{"formula": "hcp Y", "xc": "r²SCAN+rVV10", "net magnetization [Bohr magnetons per atom]": 0.69}
{"formula": "Be2CsHO8P2", "sg": "P-1, #2", "xc": "r2SCAN", "formation energy relative to the convex hull [meV atom⁻¹]": 0.0, "cohesive energy (E_coh) [eV per atom]": 5.39, "density ρ [g/cc]": 3.32}